Calculated properties

r²SCAN+U run on Fe7MnSr7BaO24 (R3m) finished: first-neighbor distance r(Fe–O) = 1.90 Å, first-neighbor distance r(Mn–O) = 1.91 Å, first-neighbor distance r(Sr–O) = 2.68 Å, first-neighbor distance r(Ba–O) = 2.77 Å
r²SCAN+U+rVV10 run on CsTlCuCl6 (C2) finished: first-neighbor distance r(Cu–Cl) = 2.29 Å, first-neighbor distance r(Tl–Cl) = 2.51 Å, first-neighbor distance r(Cs–Cl) = 3.38 Å
r2SCAN run on PdNiY2 (Pmn2_1) finished: first-neighbor distance r(Ni–Pd) = 2.71 Å, first-neighbor distance r(Y–Pd) = 2.92 Å, first-neighbor distance r(Y–Ni) = 2.93 Å
r²SCAN+rVV10 run on alpha-ZnC2O4·2H2O finished: first-neighbor distance r(H–O) = 0.98 Å, first-neighbor distance r(C–O) = 1.25 Å, first-neighbor distance r(Zn–O) = 2.08 Å
r²SCAN+U run on Rb3Ce(AsO4)2 (P-3m1) finished: first-neighbor distance r(As–O) = 1.65 Å, first-neighbor distance r(Ce–O) = 2.36 Å, first-neighbor distance r(Rb–O) = 2.67 Å
r²SCAN+rVV10 run on TiSc3Na3Te8 (R-3m) finished: first-neighbor distance r(Ti–Te) = 2.84 Å, first-neighbor distance r(Sc–Te) = 2.92 Å, first-neighbor distance r(Na–Te) = 3.15 Å
r2SCAN run on Cs2CeGe3O9 (P63/m) finished: first-neighbor distance r(Ge–O) = 1.73 Å, first-neighbor distance r(Ce–O) = 2.24 Å, first-neighbor distance r(Cs–O) = 3.14 Å
r2SCAN run on InAg2S3 (Fdd2) finished: first-neighbor distance r(Ag–S) = 2.46 Å, first-neighbor distance r(In–S) = 2.46 Å
r²SCAN+rVV10 run on Cd2Cs3GeBr9 (P-3m1) finished: first-neighbor distance r(Cd–Br) = 2.75 Å, first-neighbor distance r(Ge–Br) = 2.75 Å, first-neighbor distance r(Cs–Br) = 3.88 Å
r2SCAN run on Sn6In2Ca (C2/m) finished: shortest Sn–Sn distance = 2.93 Å, first-neighbor distance r(In–Sn) = 3.19 Å, first-neighbor distance r(Ca–Sn) = 3.26 Å
r2SCAN run on Zn3Cu2Sc3 (P-62m) finished: first-neighbor distance r(Cu–Zn) = 2.63 Å, first-neighbor distance r(Sc–Cu) = 2.70 Å
r²SCAN+rVV10 run on InBi3Te6 (Cmc2_1) finished: first-neighbor distance r(In–Te) = 2.76 Å, first-neighbor distance r(Bi–Te) = 3.13 Å
r²SCAN+rVV10 run on ordered Mg0.2Hg0.4Cd0.4Se (I-4m2) finished: first-neighbor distance r(Mg–Se) = 2.57 Å, first-neighbor distance r(Cd–Se) = 2.64 Å, first-neighbor distance r(Hg–Se) = 2.66 Å
r2SCAN run on Fe11WY (Imm2) finished: shortest Fe–Fe distance = 2.38 Å, first-neighbor distance r(W–Fe) = 2.39 Å, first-neighbor distance r(Y–Fe) = 3.00 Å
r²SCAN+U run on Pu3PbTl2O12 (P-1) finished: first-neighbor distance r(Pu–O) = 1.79 Å, first-neighbor distance r(Tl–O) = 2.66 Å, first-neighbor distance r(Pb–O) = 2.75 Å
r2SCAN run on Al4ZnSr3O10 (Pca2_1) finished: first-neighbor distance r(Al–O) = 1.72 Å, first-neighbor distance r(Zn–O) = 1.91 Å, first-neighbor distance r(Sr–O) = 2.42 Å
r2SCAN run on Sn3CuPt12 (P4/mmm) finished: first-neighbor distance r(Pt–Cu) = 2.73 Å, shortest Pt–Pt distance = 2.73 Å, first-neighbor distance r(Pt–Sn) = 2.80 Å
r²SCAN+U run on NpKF5 (C2/c) finished: first-neighbor distance r(Np–F) = 2.11 Å, first-neighbor distance r(K–F) = 2.59 Å
r²SCAN+rVV10 run on ZnRbP (P-6m2) finished: first-neighbor distance r(Zn–P) = 2.35 Å, first-neighbor distance r(Rb–Zn) = 3.57 Å
r2SCAN run on GaZnIrNi (F-43m) finished: first-neighbor distance r(Ir–Zn) = 2.56 Å, first-neighbor distance r(Ni–Ga) = 2.56 Å, first-neighbor distance r(Ni–Zn) = 2.56 Å
r2SCAN run on La3Pd3Au (C2/m) finished: first-neighbor distance r(Pd–Au) = 2.74 Å, shortest Pd–Pd distance = 2.79 Å, first-neighbor distance r(La–Pd) = 3.02 Å
r²SCAN+U run on VPb2OF6 (C2/c) finished: first-neighbor distance r(V–O) = 1.62 Å, first-neighbor distance r(V–F) = 1.88 Å, first-neighbor distance r(Pb–F) = 2.37 Å
r2SCAN run on Y6La5Ca (C2/m) finished: shortest La–La distance = 3.59 Å, first-neighbor distance r(La–Y) = 3.65 Å, shortest Y–Y distance = 3.67 Å, first-neighbor distance r(Ca–La) = 3.71 Å
r2SCAN run on Zn7PdBa2 (P-4m2) finished: first-neighbor distance r(Pd–Zn) = 2.58 Å, shortest Zn–Zn distance = 2.58 Å, first-neighbor distance r(Ba–Zn) = 3.46 Å
r2SCAN run on albite (AlNaSi3O8) finished: first-neighbor distance r(Si–O) = 1.60 Å, first-neighbor distance r(Al–O) = 1.74 Å, first-neighbor distance r(Na–O) = 2.36 Å
r²SCAN+rVV10 run on CaPS4 (P-1) finished: first-neighbor distance r(P–S) = 1.99 Å, shortest S–S distance = 2.09 Å, first-neighbor distance r(Ca–S) = 2.80 Å
r²SCAN+rVV10 run on ZnK2SiSe4 (Fddd) finished: first-neighbor distance r(Si–Se) = 2.28 Å, first-neighbor distance r(Zn–Se) = 2.47 Å, first-neighbor distance r(K–Se) = 3.39 Å
r²SCAN+rVV10 run on C12H13N3O4 (Cc) finished: shortest C–C distance = 1.36 Å
r²SCAN+rVV10 run on hydrogen (H) (Pa-3) finished: shortest H–H distance = 0.74 Å
r2SCAN run on Pt2MgLaP2 (P-3m1) finished: first-neighbor distance r(Pt–P) = 2.38 Å, first-neighbor distance r(Mg–Pt) = 2.89 Å, first-neighbor distance r(La–P) = 3.10 Å
r2SCAN run on Ti2NiAs2 (P63/mmc) finished: first-neighbor distance r(Ni–As) = 2.22 Å, first-neighbor distance r(Ti–As) = 2.58 Å
r2SCAN run on Mg4Pd2CuAu (R-3m) finished: first-neighbor distance r(Mg–Pd) = 2.70 Å, first-neighbor distance r(Mg–Cu) = 2.72 Å, first-neighbor distance r(Mg–Au) = 2.76 Å